Calculated properties

According to Boltzmann equation in r2SCAN+rVV10, monoclinic magnesium cadmium telluride (MgCd2Te3) in #9 has a κ_L anisotropy (max/min) at 300 K from the r²SCAN phonon BTE of 1.12, a lowest principal lattice thermal conductivity at 300 K from the phonon Boltzmann equation with r2SCAN force constants of 3.30 W/(m·K), a r2SCAN Boltzmann-equation mean phonon linewidth relative to frequency at 300 K of 1.78 % and an average lattice thermal conductivity at 300 K (r2SCAN+rVV10) of 3.48 W/(m·K).
According to Boltzmann equation in r2SCAN, orthorhombic yttrium cobalt oxide (Y3CoO6) in #36 (remark: without scattering by spins) has a κ_L anisotropy (max/min) at 300 K from the r²SCAN phonon BTE of 1.66, a lowest principal lattice thermal conductivity at 300 K from the phonon Boltzmann equation with r2SCAN force constants of 2.92 W/(m·K), an isotropic average of the lattice thermal conductivity tensor at 300 K (Boltzmann transport, r2SCAN meta-GGA) of 3.72 W/(m·K) and a direction-averaged κ_L (r2SCAN, 300 K, 20 nm grains) of 1.85 W/(m·K).